Computed values

ZnBiRbS3 (P21/m) by r²SCAN+rVV10 → electron DOS effective mass 1.1 m₀, 300 K effective density of conduction-band states NC 2.9e+19 cm⁻³, energy difference between the first and second conduction bands 0.58 eV, effective mass of holes 1.7 m₀, hole density-of-states effective mass 6.5 m₀, effective density of states for holes at T = 300 K 4.2e+20 cm⁻³